DFT results

DFT-PBEsol predicts that In2Ga2BAs5 in I-4m2, No. 119 (uniaxial [110] strain of +3%) has a minimum optical phonon frequency ω_min at the Γ point (imaginary modes negative) of 43.38 cm-1. DFT (LDA) gives SnSi3 in P-3m1 a minimum optical phonon frequency ω_min at the Γ point (imaginary modes negative) of 49.69 cm-1. DFT (r2SCAN) predicts that Ni2Al in I4/mcm, No. 140 (at 8 GPa) has a minimum optical phonon frequency ω_min at the Γ point (imaginary modes negative) of -51.27 cm-1. DFT-PBEsol gives FrBrCl in C2/m, No. 12 (at 3 GPa) a minimum optical phonon frequency ω_min at the Γ point (imaginary modes negative) of 20.48 cm-1, a mean electronic dielectric constant ε_∞ of 4.054 and an isotropically averaged refractive index n(λ → ∞) of 2.013. DFT-PBEsol gives TiIr2Al in Fm-3m, No. 225 a minimum optical phonon frequency ω_min at the Γ point (imaginary modes negative) of 64.72 cm-1. DFT (r2SCAN) gives YCd2SbO6 in R3, No. 146 a minimum optical phonon frequency ω_min at the Γ point (imaginary modes negative) of 89.42 cm-1, a mean electronic dielectric constant ε_∞ of 4.175, an isotropically averaged refractive index n(λ → ∞) of 2.043 and a signed birefringence (n_ε − n_ω) of -0.054. DFT (r2SCAN) predicts that Mg3Cd2O5 in R-3m, No. 166 has a minimum optical phonon frequency ω_min at the Γ point (imaginary modes negative) of 76.39 cm-1, a lattice thermal conductivity (κ_xx + κ_yy + κ_zz)/3 at 300 K of 8.575 W/mK, a basal-plane (⊥ c) lattice thermal conductivity at T = 300 K of 9.934 W/mK, a κ_L along the c axis at 300 K of 5.856 W/mK and an average κ_L at 300 K (isotopically pure) of 8.831 W/mK. DFT-PBEsol gives Cs5F4Cl in C2/m, No. 12 ([100]–[010] shear strain: +1.12%) a minimum optical phonon frequency ω_min at the Γ point (imaginary modes negative) of 31.49 cm-1, a mean electronic dielectric constant ε_∞ of 2.463 and an isotropically averaged refractive index n(λ → ∞) of 1.569. PET-OMat-S (machine-learned potential) predicts that HfNi3 in Pm-3m, No. 221 (at the lattice parameters of HfIr3) has a minimum optical phonon frequency ω_min at the Γ point (imaginary modes negative) of 96.43 cm-1. DFT (r2SCAN) predicts that BaSrHgSb2 in Cmc21, No. 36 has a minimum optical phonon frequency ω_min at the Γ point (imaginary modes negative) of 32.07 cm-1. DFT (r2SCAN) gives La3Au3SbP2H3 in R3, No. 146 a minimum optical phonon frequency ω_min at the Γ point (imaginary modes negative) of 50.88 cm-1. HSEsol gives HfAg5 in P4/mmm a minimum optical phonon frequency ω_min at the Γ point (imaginary modes negative) of 54.98 cm-1.